DFT results

r2SCAN predicts that PuBr3-type DyCl3 has an electron-phonon coupling λ with 0.1 electrons per atom in r2SCAN of 0.51, a logarithmic mean energy of the phonons that couple with 0.1 electrons per atom in r2SCAN of 7.6 meV, a superconducting temperature by anisotropic theory with 0.1 electrons per atom in r2SCAN of 1.6 K and a superconducting temperature with 0.1 electrons per atom in r2SCAN of 1.0 K.